* Pd-Au-In compound PdAuIn$_{2}$ in P-3m1: r²SCAN Fermi-level DOS including spin-orbit effects 0.40 per eV per atom
* Ca-Y-Mg-Au compound CaYMg$_{2}$Au$_{4}$ in P4/mmm: r²SCAN Fermi-level DOS including spin-orbit effects 0.46 per eV per atom
* strontium palladium antimonide Sr$_{3}$Pd$_{4}$Sb$_{4}$ in Pmmm: r²SCAN+rVV10 Fermi-level DOS including spin-orbit effects 0.29 per eV per atom
* LaAgSbF in P4/nmm: r²SCAN Fermi-level DOS including spin-orbit effects 0.003 per eV per atom